DFT results

AcCa2Cu3O6 (space group C2/m); r²SCAN+rVV10; cell volume V 303.8 Å³; number of formula units Z 2
La4NiO8 (space group Cmmm); CHGNet 0.3.0+D3(BJ) (machine-learned potential); conventional cell volume 353.1 Å³; number of formula units Z 2; volume per atom 13.58 Å³
pseudobrookite magnesium dititanate; PET-OMAD-S (machine-learned potential); volume of the conventional unit cell 361.5 Å³; number of formula units Z 4; volume per atom 11.30 Å³
NiTe2V (space group Pmna); r²SCAN+rVV10; cell volume 350.2 Å³; number of formula units Z 4; volume per atom 21.89 Å³